First-principles data

When Co6 Sc5 Ti1 (Cmmm) is calculated with r2SCAN, the nearest neighbours (Ti–Co) is 2.61 Å and the nearest neighbours (Sc–Co) is 2.65 Å.